DFT results

At the r2SCAN level, TiGeSi (space group No. 63) shows a density of electronic states at εF of 0.23 per eV per atom.
At the r2SCAN level, La2Ta3O8S2 (space group No. 58) (at T = 600 K) shows a cubic-to-harmonic force ratio in percent at classical thermal displacements of 21, a 4ph percentage of the scattering rate of heat-carrying modes of 7 and a percentage of lattice thermal conductivity from wave-like tunnelling of 28.
According to r2SCAN, CsAsOF4 (space group No. 14) has a theoretical band gap of 5.05 eV.
According to HSE06, Cl on O's site next to N on O's site in α-Al2O3 (space group R-3c) (remark: Cl_O–N_O(+4) may not be converged; the host may rearrange around Cl_O–N_O(+4)) has a charge-state transition level (4+/2+) referenced to the VBM of 0.73 eV and a charge-state transition level (4+/2+) under the CBM of 7.37 eV.
At the HSE06 + SOC level, Ba2InSbSe5 (space group No. 36) shows an intrinsic charge-carrier density (ni, 900 K) of 9.5e+15 cm^-3.
At the r²SCAN+rVV10 level, KTe2F9 (space group P-1) shows an elastic stiffness C45 of 2.5 GPa, an elastic stiffness C46 of 3.1 GPa and an elastic stiffness C56 of 3.2 GPa.
At the r²SCAN with HSE06 band edges level, the Na self-interstitial (Na_i) in sodium gallate (NaGaO2) (space group No. 33) (optimal growth conditions for forming the defect) shows an E_form (EF at midgap) of -0.54 eV.
At the HSE06 + SOC level, holes in TiSb2 (space group I4/mcm) shows a thermoelectric power at 600 K and a carrier density of 1e+18 cm⁻³ of -31 μV K⁻¹, a thermoelectric power at 600 K and a carrier density of 1e+19 cm⁻³ of -30 μV K⁻¹, a thermoelectric power at 600 K and a carrier density of 1e+20 cm⁻³ of -28 μV K⁻¹ and a thermoelectric power at 600 K and a carrier density of 1e+21 cm⁻³ of 27 μV K⁻¹.
According to r2SCAN, MnFeB2 (space group No. 11) has a bulk elastic modulus of 235 GPa.
According to r2SCAN, TiNbO4 (space group No. 65) has a net magnetic moment μ of 0.14 μ_B/atom.
At the r2SCAN level, the (001) surface of NdCoAl4 (space group No. 51) (spin polarization neglected) shows a vacuum work function of 3.42 eV.
According to r²SCAN+rVV10, Cr3MoSe8 (space group No. 6) has an elastic stiffness C11 of 134 GPa, an elastic stiffness C12 of 36.1 GPa, an elastic stiffness C13 of 14.2 GPa, an elastic stiffness C22 of 133 GPa, an elastic stiffness C23 of 13.3 GPa and an elastic stiffness C33 of 40.0 GPa.
At the r²SCAN+rVV10 level, C5H9N9 (space group No. 11) shows an electron effective mass for density of states calculations of 3.0 mₑ, a Nc at 300 K of 1.3e+20 cm^-3, a gap to the next-higher conduction band of 0.00 eV, an effective hole mass of 3.5 mₑ, a hole density-of-states effective mass of 4.1 mₑ and a valence band effective density of states Nv at 300 K of 2.1e+20 cm^-3.
At the r²SCAN+rVV10 level, Li4BeBr6 (space group No. 9) shows a ΔEf of -1.56 eV atom⁻¹.
According to r²SCAN+rVV10, the 121Sb Mössbauer spectrum of Na2LiSbCl6 (space group R3) has an isomeric shift of Sb referred to InSb of -10.87 mm/s, a Mössbauer quadrupole coupling of antimony of 0.03 mm/s, an EFG tensor eigenvalue Vzz for Sb of -0.074 ×10²¹ V/m² and a Sb quadrupolar asymmetry parameter ηQ of 0.00.
At the r²SCAN + SOC level, La2Ni5C3 (space group No. 127) (remark: The undoped crystal's own electrons and holes change the coefficient by 10 μV/K or more up to 10²¹ per cm³ at 300 K, up to 10²¹ at 600 K and up to 10²¹ at 900 K, and the second set's often at heavier doping and lower temperature too. Those values hang on the overlap, and on giving electrons and holes the same relaxation time. r2SCAN can close a real gap) shows an undoped electrical conductivity over relaxation time along the a axis at 300 K of 23 ×10¹⁸ per Ω m s, an undoped electrical conductivity over relaxation time along the a axis at 600 K of 34 ×10¹⁸ per Ω m s, an undoped electrical conductivity over relaxation time along the a axis at 900 K of 47 ×10¹⁸ per Ω m s, a ratio of c-axis electrical conductivity to relaxation time at 300 K without doping of 22 ×10¹⁸ per Ω m s, a ratio of c-axis electrical conductivity to relaxation time at 600 K without doping of 32 ×10¹⁸ per Ω m s and a ratio of c-axis electrical conductivity to relaxation time at 900 K without doping of 42 ×10¹⁸ per Ω m s.
According to r2SCAN, Hf2NiSi2 (space group No. 127) has an interband ε2 averaged over 800–2500 nm of 27.
According to PBEsol, fcc silver (uniaxial [111] strain of +1.6%, laterally clamped) has a phonon-limited in-plane resistivity ρab at 300 K of 1.722 micro-ohm cm, a 300 K lattice-scattering resistivity along c of 1.775 micro-ohm cm, a dimensionless electron–phonon coupling λel-ph of 0.131 and a 300 K electron mean free path of 50.12 nm. Experimentally, unstrained Ag (Fm-3m) has a resistivity of 1.63 μΩ cm (bulk) and an electron–phonon coupling constant of 0.1 (empirical, from tunnelling, Tc and specific heat). Experimentally, unstrained Ag (fcc, Fm-3m) has a resistivity of 1.6 μΩ cm (293 K).
At the GFN1-xTB (tight binding) level, Al5P3As2 (space group R3m) (+1.2% biaxial strain in the (0001) plane) shows an atomic volume of 21.8 Å³/atom.
According to r2SCAN, HfTi2Rh3 (space group No. 123) has a ρλ figure of merit along the worst transport axis of 24.3 ×10⁻¹⁶ Ω m².
According to r2SCAN, Rb2PdF6 (space group P63mc) has a me* of 9.00 mₑ.
According to r²SCAN+rVV10, NiPdSn8 (space group No. 21) has a theoretical band gap of 0.00 eV.
According to r2SCAN, PdAg2 (space group No. 12) has a phonon energy at which the cumulative resistivity at 77 K reaches 50% of its total of 14 meV.
At the r²SCAN+rVV10 level, La6P2NS3 (space group No. 12) shows an optical absorption per unit volume of a small spherical particle in water between 400 and 700 nm of 7.9 μm²/μm³ and an optical absorption per unit volume of a small spherical particle in water between 700 and 1350 nm of 27 μm²/μm³.
According to r²SCAN+rVV10 with HSE06 band edges, SrCa8As6 (space group R-3) has a p-type doping limit above the VBM of 0.19 eV and a depth of the n-type pinning level below EC of 0.27 eV.
According to r²SCAN + SOC, electrons in LuBiO4 (space group C2/c) (remark: The undoped crystal's own electrons and holes change the coefficient by 10 μV/K or more up to 10¹⁸ per cm³ at 900 K, and the second set's often at heavier doping and lower temperature too. Those values hang on the gap, and on giving electrons and holes the same relaxation time. r2SCAN usually makes a gap too narrow. HSE06 gives these bands a gap of 2.07 eV) has a thermoelectric power at 600 K and a carrier density of 1e+18 cm⁻³ of -436 μV K⁻¹, a thermoelectric power at 600 K and a carrier density of 1e+19 cm⁻³ of -244 μV K⁻¹ and a thermoelectric power at 600 K and a carrier density of 1e+20 cm⁻³ of -92 μV K⁻¹.
At the r2SCAN level, Ir4Ga3Al (space group No. 123) shows a free-carrier plasma frequency of 4.24 eV, a √⟨v_F²⟩ of 6.41 ×10⁵ m/s, a ρλ of 21.8 ×10⁻¹⁶ Ω m², a minimum unscreened plasma frequency of 4.10 eV, a maximum plasma energy ħω_p of 4.31 eV and a figure of merit ρλ along the optimal transport axis of 21.0 ×10⁻¹⁶ Ω m².
At the PBEsol level, CaLa3Fe4C4 (space group No. 107) shows a bulk elastic modulus of 72 GPa.
According to r²SCAN+rVV10, hexagonal AlN (0001)A with a rhombohedral Ti5Al2C3 (0001) overlayer has a minimum interfacial distance of 1.98 Å and an interface dipole barrier of -0.699 eV.
According to r2SCAN, Ag2AuCu5 (space group No. 38) (P = 10 GPa) has a density of states N(E) averaged over approximately EF ± 0.2 eV of 0.261 states/eV per atom.
At the mBEEF level, CaB2F8 (space group P-3m1) (+1.6% biaxial strain in the (0001) plane) shows a me* of 0.94 mₑ.
According to r2SCAN, Mg2AuGa2 (space group No. 12) has an average QTAIM atomic volume of Mg of 6.7 Å³, an average QTAIM atomic volume of Au of 33.9 Å³ and an average QTAIM atomic volume of Ga of 22.8 Å³.